Computed values

## Ca2PCl (space group R-3m, #166)
r2SCAN+rVV10 results
V/N: 25 Å^3/atom

## KInTe2 (space group I-4m2)
r2SCAN+rVV10 results
density: 4.74 g/cm3
cohesive energy per atom: 2.96 eV/atom

## alpha-Ca, [001]–[110] shear strain: +3%
r2SCAN meta-GGA results
300 K electron mean free path: 24.57 nm

## Ga2Ta3 (space group P4/mbm, #127)
r2SCAN meta-GGA results
density: 13.80 g/cm3
formation energy ΔEcp relative to the most competing phases: -41 meV per atom
cohesive energy per atom: 6.27 eV/atom
N(EF): 0.29 per eV per atom

## spinel Sc2ZnS4
r2SCAN with spin-orbit coupling results
r²SCAN valence-band split-off gap Δso: 0.089 eV
VBM spin splitting (r2SCAN): 0.000 meV
Rashba spin-orbit coupling strength at the top of the valence band in r2SCAN: 0.00 eV Å
conduction-band-edge spin splitting calculated with r²SCAN: 0.000 meV
Rashba parameter at the conduction band minimum (r2SCAN): 0.00 eV Å

## Zn2Li3NaCl8 (space group P21/m, #11)
r2SCAN+rVV10 results
lowest optical phonon frequency at Γ: 40 1/cm
max. Gamma-point phonon frequency (incl. LO/TO splitting): 370 1/cm
average polar-mode frequency ⟨ω⟩: 189 1/cm

## HgAu2Se2 (space group P21/m)
r2SCAN+rVV10 results
V/N: 26 Å^3/atom

## NbTa2ZrB4 (space group Pmm2, #25)
anisotropic Eliashberg theory in PBEsol results
Tc (aniso. Eliashberg): 0.0 K